First-principles data

monoclinic CaMg$_{5}$AlGa (space group C2/c) by PET-OMat-S (machine-learned potential) => volume of the conventional unit cell 755.3 Å³, number of atoms in the cell 32, volume per atom 23.60 Å³
trigonal Al$_{6}$NP$_{4}$As (space group P3m1) by TM => volume of the conventional unit cell 226.3 Å³, number of atoms in the cell 12, volume per atom 18.86 Å³
monoclinic Cu$_{2}$SnHfO$_{4}$ (space group Cm) by LDA => volume of the conventional unit cell 207.5 Å³, number of atoms in the cell 16
trigonal GaSF (space group P3m1) by rVV10 => volume of the conventional unit cell (Z = 1) 58.97 Å³